Calculated properties

Task: estimate the MACE-MPA-0 (machine-learned potential) result for AuCl (aurous chloride) (I4_1/amd) (-1.5% equibiaxial strain in (001)).
Answer: strain energy 0.692 meV atom⁻¹ and average of the two in-plane principal stresses (tension taken as positive) -0.252 GPa

Task: estimate the HSE06 result for titanium tin oxide (TiSnO3) (P2_1/m).
Answer: electronic dielectric constant 5.28, n 2.30, birefringence Δn 0.143, reflectance R (hν < Eg) 0.155 and electronic part of the polarisability (αel) 9.85 Å³ per formula unit

Q: What does r²SCAN give for calcium manganese phosphide (Ca2MnP2) (Ibam)?
A: The average Ca Bader charge is 1.43 e, the average Mn Bader charge is 0.73 e and the average P Bader charge is -1.80 e.

Q: What does r²SCAN+rVV10 give for C7H5N4Tl (C2/c)?
A: The Pugh ratio (K/G) is 3.86, the longitudinal sound velocity vL is 2.74 km/s, the S-wave velocity VS is 1.20 km/s, the Debye sound velocity vD is 1.36 km/s, the Debye temperature θD is 181 K and the κL,min is 0.57 W/m-K.

Task: estimate the PBEsol result for GaSbO4 (F-43m).
Answer: lowest zone-center optical phonon frequency (negative if imaginary) -136.0 cm-1, ε∞ (isotropic average) 2.604, direction-averaged n(0) 1.614 and birefringence n∥ − n⊥ relative to the optic axis 0.000

Task: estimate the r²SCAN result for intermetallic Fe2NiAl (Immm).
Answer: average Fe Bader charge -0.19 e, average Ni Bader charge -1.23 e and average Al Bader charge 1.61 e

Task: estimate the r²SCAN with HSE06 band edges result for a substitutional Li impurity at the Mg site in magnesium zinc oxide (MgZnO2) (Pmc2_1) (optimal growth conditions for forming the defect) (remark: further charges may be stable).
Answer: E_form at the VBM (q = +1) 1.65 eV, E_form at the VBM (q = 0) 1.42 eV and E_form at the VBM (q = -1) 2.63 eV

Q: What does r²SCAN+DMFT at 600 K with a fixed double counting, paramagnetic, from the conductivity under 0.5 eV give for intermetallic TiFe4Ni15 (P4/mmm)?
A: The DMFT plasma frequency from the optical conductivity below 0.5 eV is 4.63 eV.

Q: What does r²SCAN+D3(BJ)-ATM give for potassium lutetium bromide (K3LuBr6) (C2/m) (remark: doubtful: it includes the strain energy of another functional's geometry)?
A: The formation energy is -2.21 eV per atom.

Q: What does r²SCAN with hybrid band edges give for a 4H-SiC channel with an amorphous Hf0.8Al0.2O1.63N0.18 dielectric (remark: a learned potential made the glass)?
A: The VBO (hole barrier) is 1.553 eV.

Task: estimate the PBEsol result for a substitutional vanadium impurity at the Fe site in L12 Fe3Pt (Pm-3m) (site fraction 1/24) (remark: doubtful).
Answer: D(E) averaged from about 0.4 eV below to about 0.4 eV above EF 1.216 states/eV per atom, spin polarization near EF -23.75 %, total magnetic moment per cell 58.2 μ_B and highest spin magnetic moment among all atomic sites 2.650 μ_B

Q: What does r²SCAN+D4 give for C4H9NO4S (Pc)?
A: The formation energy is -0.64 eV per atom.

Task: estimate the r²SCAN+SOC result for intermetallic MnFe7 (I4/mmm).
Answer: magneto-crystalline anisotropy energy density K_MCA 0.18 MJ/m³, magnetic anisotropy ΔE 0.014 meV per magnetic atom, μ₀H_K 0.17 T, hardness parameter κ 0.18, theoretical maximum energy product 343 kJ/m³ and magnetization due to electron spin 2.65 T

Q: What does r²SCAN give for SrRh2O4 (Pnma)?
A: The electronic band gap at the r2SCAN level without SOC is 0.96 eV.

Task: estimate the HSE06 result for C15H14N2O (P-1).
Answer: theoretical electronic band gap 4.88 eV

Task: estimate the HSE06 result for the (130) surface of Na2LiGaAs2 (Cmce) (ending in Na over As, Na, LiGa, As, Na and As, from the bulk band edges).
Answer: surface ionization energy 3.37 eV

Q: What does r²SCAN give for half-Heusler ScNiSb(100) surface (terminated by half a layer of Ni over ScSb)?
A: The occupied surface-state level above the bulk VBM is 0.29 eV and the average surface stress (fxx + fyy)/2 (positive in tension) is 0.4 N/m.

Task: estimate the r²SCAN and r²SCAN+rVV10 result for RbCdBr3 (rubidium cadmium tribromide) (Pnma).
Answer: electronic dielectric constant 3.41, vibrational part of the static dielectric constant 3.90, n 1.85, birefringence Δn 0.051, reflectance R (hν < Eg) 0.089 and electronic part of the polarisability (αel) 16.4 Å³ per formula unit

Task: estimate the r²SCAN result for BaNdZn3GaO7 (P63mc).
Answer: principal component of the electric field gradient at the barium site -1.69 ×10²¹ V/m², Ba-site field-gradient asymmetry parameter 0.00, size of the Ba NMR quadrupolar coupling CQ 9.62 MHz, highest ν_NQR(Ba) 4.81 MHz, principal component of the electric field gradient at the zinc site -4.70 ×10²¹ V/m² and Zn-site field-gradient asymmetry parameter 0.47

Q: What does r²SCAN give for intermetallic TaMnFe4 (F-43m)?
A: The orbital-resolved DOS at EF for Ta 5d (eV⁻¹ per Ta atom) is 0.42, the orbital-resolved DOS at EF for Mn 3d (eV⁻¹ per Mn atom) is 0.18 and the orbital-resolved DOS at EF for Fe 3d (eV⁻¹ per Fe atom) is 0.40.

Task: estimate the r²SCAN+rVV10 result for the rhombohedral TlBiS2(01-12)/tetragonal Pb2ZrTiO6(110) [perovskite (100)] interface.
Answer: separation work 1.07 J/m², shortest distance across the interface 2.55 Å and interfacial dipole 0.44 eV

Q: What does HSE06 give for rubidium lithium rhodium fluoride (Rb3Li2RhF9) (P-3m1)?
A: The theoretical electronic band gap is 2.27 eV.

Q: What does PET-OMat-S (machine-learned potential) give for Cu2Ga2SeTe3 (C2)?
A: The lowest zone-center optical phonon frequency (negative if imaginary) is 51.88 cm-1.

Q: What does r²SCAN give for palladium tin antimonide (Pd2Sn4Sb) (R-3m)?
A: The 4d-projected electron count per Pd site in the occupied bands is 9.3, the centroid of the occupied Pd 4d PDOS (EF = 0) is -3.71 eV, the 5s-projected electron count per Sn site in the occupied bands is 1.5, the centroid of the occupied Sn 5s PDOS (EF = 0) is -7.20 eV, the 5p-projected electron count per Sn site in the occupied bands is 2.4 and the centroid of the occupied Sn 5p PDOS (EF = 0) is -3.52 eV.

Task: estimate the r²SCAN+rVV10 result for Ti2SeS3 (Pm).
Answer: 3d-projected electron count per Ti site in the occupied bands 2.6, 4p-projected electron count per Se site in the occupied bands 4.4, centroid of the occupied Se 4p PDOS (EF = 0) -2.75 eV, 3p-projected electron count per S site in the occupied bands 4.5 and centroid of the occupied S 3p PDOS (EF = 0) -3.26 eV

Q: What does Boltzmann equation in the hybrid HSE06 give for GdCuO2 (R-3m) (temperature: 300)?
A: The avg. phonon linewidth/frequency (300 K, BTE, HSE06) is 2.09 % and the off-diagonal share of the lattice thermal conductivity at room temperature in an HSE06 BTE calculation is 0.54 %.

Task: estimate the r²SCAN result for Cu5Au2 (C2/m).
Answer: interband ε2 at 0.5 eV 62, interband ε2 at 0.75 eV 18, interband ε2 at 1 eV 6.6, interband ε2 at 1.25 eV 3.2, interband ε2 at 1.5 eV 2.0 and interband ε2 at 2 eV 8.4

Q: What does r²SCAN give for Dy2Cu(SO4)2(TeO3)2(011) surface (P-1) (terminated by half a layer of O over half a layer of S2O2, O, half a layer of O and Dy)?
A: The surface formation energy is 0.48 J/m².

Q: What does HSE06 give for the Pt interstitial in La2Si2O7 glass (remark: this method missed its lab check; a learned potential made the glass)?
A: The standard deviation over sites of the vertical charge transition level above the VBM, charge -1 to 0 is 0.59 eV.

Q: What does r²SCAN give for Cd4Se3S (I-42m)?
A: The r2SCAN-BTE phonon thermal conductivity at room temperature, maximised over all directions is 7.55 W/m-K.

Q: What does r²SCAN+U shifted to the HSE06 gap give for GdCrO4 (gadolinium chromate(V)) (I4_122)?
A: The theoretical onset–gap separation (E_onset − E_gap) is 0.31 eV, the threshold energy for direct absorption of 10 per micrometer is 2.33 eV, the α at 589 nm (direct transitions only) is 0.00 per μm and the ideal solar cell efficiency η (thickness L = 0.5 μm, direct absorption) is 9.2 %.

Q: What does r²SCAN give for YPd2Zn9 (I41/amd)?
A: The real part of the dielectric constant at a wavelength of 633 nm is -9.5 and the imaginary part of the dielectric constant at a wavelength of 633 nm is 20.